Crystal, Symmetry, Theory, Volume [Å³ per atom]
Mo1 S2 Te2 Ti1, P3m1, rVV10, 23.1
Br6 Fe2 Tl1, C2, r²SCAN+U+rVV10, 34.4
Fe1 Sb1 Te1, P21/c, r2SCAN meta-GGA, 20.5
ordered HgSe0.125Te0.875, R3m, r2SCAN meta-GGA, 34.8